Computed values

| Formula | Symmetry | Theory | Result |
|---|---|---|---|
| W₃Nb₄ | R3̄m, #166 | PET-OMat-S (machine-learned potential) | unit cell volume (hexagonal axes) 374.9 Å³; number of atoms in the cell 21; volume per atom 17.85 Å³ |
| UCu₂Si₂ | I4/mmm, #139 | r2SCAN meta-GGA | unit cell volume 158.6 Å³; number of atoms in the cell 10 |
| MgCo₂S₄ | Fd3̄m, #227 | r2SCAN meta-GGA | cell volume 929.0 Å³; number of formula units Z 8 |
| Nb4V12BeSiB8 | P4/mcc | r2SCAN meta-GGA | unit cell volume (52 atoms) 585.5 Å³ |
| CaMgNb2B8 | Immm | r2SCAN+SOC | cell volume (Z = 2) 240.0 Å³ |
| Ho₄Zr₃O₁₂ | P1̄, #2 | r2SCAN+rVV10 | unit cell volume (19 atoms) 246.0 Å³ |
| Ta₃Cr₂Rh | P4/mmm, #123 | SevenNet-l3i5 (machine-learned potential) | cell volume 91.87 Å³; number of atoms in the cell 6 |
| CsSrPd3Sb3 | C2/m | r2SCAN meta-GGA | unit-cell volume 864.3 Å³; number of atoms in the cell 32; volume per atom 27.01 Å³ |
| RuPt₄Zn | P4/mmm, #123 | HSE06 hybrid DFT | cell volume V 87.04 Å³; number of formula units Z 1; volume per atom 14.51 Å³ |
| MnFeCo₂Ni₄ | Pmm2, #25 | MACE-MPA-0 (machine-learned potential) | unit-cell volume (8 atoms) 90.56 Å³ |
| InPS₂ | R3̄m, #166 | AM05 | cell volume V (hexagonal axes, 12 atoms) 267.3 Å³; volume per atom 22.28 Å³ |
| PtPd₂Au | P4/mmm, #123 | r2SCAN-L | unit-cell volume 64.01 Å³; number of atoms in the cell 4; volume per atom 16.00 Å³ |